## SrBe2PAs (space group I4mm)
PET-OMAD-S (machine-learned potential) results
lowest optical phonon at the zone centre (negative if imaginary): 100.0 cm⁻¹

## VSiGe (space group P3_212)
r²SCAN results
lowest optical phonon at the zone centre (negative if imaginary): 132.4 cm⁻¹